DFT results

Q: What does DFT (r2SCAN) give for monoclinic Hf2Pd3Au4 [C2/m]?
A: The mean Bader charge (Hf) is 1.91 e, the mean Bader charge (Pd) is -0.45 e and the mean Bader charge (Au) is -0.62 e.

Q: What does DFT (r2SCAN) give for Ba2AgAu4Ga3 [P-4m2]?
A: The mean Bader charge (Ba) is 1.35 e, the mean Bader charge (Ag) is -0.10 e, the mean Bader charge (Au) is -0.90 e and the mean Bader charge (Ga) is 0.33 e.

Q: What does r2SCAN+U+rVV10 give for monoclinic CuCoCl3 [C2/m]?
A: The mean Bader charge (Cu) is 0.69 e, the mean Bader charge (Co) is 1.19 e and the mean Bader charge (Cl) is -0.63 e.

Task: estimate the DFT (r2SCAN) result for monoclinic PdAg [C2/m].
Answer: mean Bader charge (Pd) -0.12 e and mean Bader charge (Ag) 0.12 e

Task: estimate the r2SCAN+rVV10 result for rhombohedral BaCaRhGa [R3m].
Answer: mean Bader charge (Ba) 0.91 e, mean Bader charge (Ca) 0.98 e, mean Bader charge (Rh) -1.58 e and mean Bader charge (Ga) -0.30 e

Q: What does r2SCAN+U give for rhombohedral FrNpBr6 [R-3m]?
A: The mean Bader charge (Fr) is 0.89 e, the mean Bader charge (Np) is 2.17 e and the mean Bader charge (Br) is -0.51 e.

Task: estimate the DFT (r2SCAN) result for tetragonal Mg2VCo5B2 [P4/mbm].
Answer: mean Bader charge (Mg) 1.62 e, mean Bader charge (V) 0.93 e, mean Bader charge (Co) -0.62 e and mean Bader charge (B) -0.54 e

Task: estimate the DFT (r2SCAN) result for orthorhombic Ca6AgZn5 [Cmmm].
Answer: mean Bader charge (Ca) 1.30 e, mean Bader charge (Ag) -1.41 e and mean Bader charge (Zn) -1.28 e

Task: estimate the r2SCAN+U+rVV10 result for ZnFeI4 [I-4].
Answer: mean Bader charge (Zn) 0.81 e, mean Bader charge (Fe) 1.03 e and mean Bader charge (I) -0.46 e

Task: estimate the DFT (r2SCAN) result for Zr(SeO4)2 [Pnma].
Answer: mean Bader charge (Zr) 2.83 e, mean Bader charge (Se) 3.09 e and mean Bader charge (O) -1.13 e

Task: estimate the DFT (r2SCAN) result for tetragonal MgTi4Pt5 [P4/mmm].
Answer: mean Bader charge (Mg) 1.60 e, mean Bader charge (Ti) 1.43 e and mean Bader charge (Pt) -1.47 e

Q: What does r2SCAN+rVV10 give for C20H15AuN2Sn [C2/c]?
A: The mean Bader charge (N) is -1.49 e, the mean Bader charge (H) is 0.05 e, the mean Bader charge (Au) is 0.34 e, the mean Bader charge (Sn) is 1.86 e and the mean Bader charge (C) is 0.00 e.

Q: What does DFT (r2SCAN) give for tetragonal Rb2CuFe(CN)6 [I4/mmm]?
A: The mean Bader charge (Rb) is 0.93 e, the mean Bader charge (Cu) is 1.31 e, the mean Bader charge (Fe) is 1.04 e, the mean Bader charge (C) is 0.82 e and the mean Bader charge (N) is -1.52 e.

Task: estimate the DFT (r2SCAN) result for monoclinic Pt7Ag4 [Cm].
Answer: mean Bader charge (Pt) -0.14 e and mean Bader charge (Ag) 0.24 e

Task: estimate the DFT (r2SCAN) result for trigonal Mg2NbRh3 [P-3m1].
Answer: mean Bader charge (Mg) 1.59 e, mean Bader charge (Nb) 1.31 e and mean Bader charge (Rh) -1.50 e

Q: What does DFT (r2SCAN) give for Bi2CuAlS5 [Cmc21]?
A: The mean Bader charge (Bi) is 1.32 e, the mean Bader charge (Cu) is 0.52 e, the mean Bader charge (Al) is 2.33 e and the mean Bader charge (S) is -1.10 e.

Q: What does DFT (r2SCAN) give for tetragonal Co2ZnGa [P4/mmm]?
A: The mean Bader charge (Co) is -0.20 e, the mean Bader charge (Zn) is 0.18 e and the mean Bader charge (Ga) is 0.22 e.

Task: estimate the DFT (r2SCAN) result for orthorhombic TmNiGa2 [Cmcm].
Answer: mean Bader charge (Tm) 1.55 e, mean Bader charge (Ni) -0.86 e and mean Bader charge (Ga) -0.34 e

Q: What does r2SCAN+rVV10 give for orthorhombic RbHgBrCl2 [Cmcm]?
A: The mean Bader charge (Rb) is 0.86 e, the mean Bader charge (Hg) is 0.87 e, the mean Bader charge (Br) is -0.58 e and the mean Bader charge (Cl) is -0.58 e.

Task: estimate the DFT (r2SCAN) result for orthorhombic K2Mg3SiP4 [C222].
Answer: mean Bader charge (K) 0.83 e, mean Bader charge (Mg) 1.61 e, mean Bader charge (Si) 1.64 e and mean Bader charge (P) -2.03 e

Q: What does DFT (r2SCAN) give for IrAl6Si2 [P-62m]?
A: The mean Bader charge (Ir) is -5.00 e, the mean Bader charge (Al) is 1.69 e and the mean Bader charge (Si) is -2.56 e.

Q: What does DFT (r2SCAN) give for EuZnSbF [P4/nmm]?
A: The mean Bader charge (Eu) is 1.57 e, the mean Bader charge (Zn) is 0.33 e, the mean Bader charge (Sb) is -1.04 e and the mean Bader charge (F) is -0.86 e.

Task: estimate the DFT (r2SCAN) result for cubic Rh5Cu5B2 [F-43m].
Answer: mean Bader charge (Rh) -0.20 e, mean Bader charge (Cu) 0.15 e and mean Bader charge (B) 0.12 e

Q: What does DFT (r2SCAN) give for orthorhombic AgZn3Al2 [Pmc21]?
A: The mean Bader charge (Ag) is -0.57 e, the mean Bader charge (Zn) is -0.22 e and the mean Bader charge (Al) is 0.61 e.

Q: What does r2SCAN+rVV10 give for rhombohedral Y8SbP3Te4 [R-3m]?
A: The mean Bader charge (Y) is 1.73 e, the mean Bader charge (Sb) is -1.85 e, the mean Bader charge (P) is -2.10 e and the mean Bader charge (Te) is -1.43 e.

Task: estimate the DFT (r2SCAN) result for orthorhombic Ni5Si2P3 [Pbca].
Answer: mean Bader charge (Ni) -0.05 e, mean Bader charge (Si) 0.59 e and mean Bader charge (P) -0.31 e

Task: estimate the DFT (r2SCAN) result for orthorhombic CrFe2Rh3 [Cmmm].
Answer: mean Bader charge (Cr) 0.89 e, mean Bader charge (Fe) 0.68 e and mean Bader charge (Rh) -0.75 e

Task: estimate the DFT (r2SCAN) result for orthorhombic NaGa(SeO3)2 [Pnma].
Answer: mean Bader charge (Na) 0.91 e, mean Bader charge (Ga) 2.08 e, mean Bader charge (Se) 2.08 e and mean Bader charge (O) -1.19 e

Task: estimate the r2SCAN+rVV10 result for monoclinic CsInP2Se7 [C2].
Answer: mean Bader charge (Cs) 0.83 e, mean Bader charge (In) 1.26 e, mean Bader charge (P) 0.53 e and mean Bader charge (Se) -0.45 e

Q: What does r2SCAN+rVV10 give for AuNb4Te8 [R-3m]?
A: The mean Bader charge (Au) is -0.17 e, the mean Bader charge (Nb) is 1.19 e and the mean Bader charge (Te) is -0.57 e.

Task: estimate the DFT (r2SCAN) result for monoclinic TlFeVS3 [P21/m].
Answer: mean Bader charge (Tl) 0.65 e, mean Bader charge (Fe) 0.91 e, mean Bader charge (V) 1.46 e and mean Bader charge (S) -1.01 e

Task: estimate the DFT (r2SCAN) result for Li4Yb(BO3)2 [Pnnm].
Answer: mean Bader charge (Li) 0.89 e, mean Bader charge (Yb) 1.67 e, mean Bader charge (B) 2.39 e and mean Bader charge (O) -1.67 e